{"compound": "Rh2Te", "space_group": "Pnma", "method": "PBEsol", "conventional cell volume [Å³]": 197.5, "number of formula units Z": 4, "volume per atom [Å³]": 16.46}
{"compound": "Be₃HCO₃(OH)", "space_group": "P1", "method": "r²SCAN", "volume of the conventional unit cell [Å³]": 134.2, "number of formula units Z": 2, "volume per atom [Å³]": 6.710}